Simulation summary

At the r2SCAN+rVV10 level, monoclinic Ge3As2P (C2/m, no. 12) shows an energy above hull of 5 meV/atom, a cohesive energy of 3.68 eV/atom and a density of 4.82 g/cm³.
At the HSE06 level, trigonal NiCo2Si2 (P3m1, no. 156) (lattice parameters set to NiCo2Ge2 values) shows a density of states within about 0.2 eV of the Fermi level of 0.268 states/eV per atom.
According to r2SCAN+rVV10, monoclinic Co3Bi2S2 (C2/m, no. 12) has a calculated band gap of 0.00 eV.
According to MACE-MPA-0+D3(BJ) (machine-learned potential), tetragonal Hg2GeTe4 (I-4, no. 82) has an energy of formation of -0.07 eV/atom.